First-principles data

AgCoZr₄ (space group P4/mmm, tetragonal) was studied in DFT (r2SCAN), where its total magnetic moment equals 0.00 μB/formula unit.
Within r²SCAN+rVV10, VKOF₃ (space group Cmc2₁, orthorhombic) is found to have a net magnetic moment per f.u. of 0.00 μ_B.
PdMgO₃ (space group P2₁/c, monoclinic) was studied in r²SCAN+rVV10, where its total spin moment equals 0.00 μB per formula unit.
SnSr₄O₅ (space group P-1, triclinic) was studied in DFT (r2SCAN), where its total spin moment equals 0.00 μB per formula unit.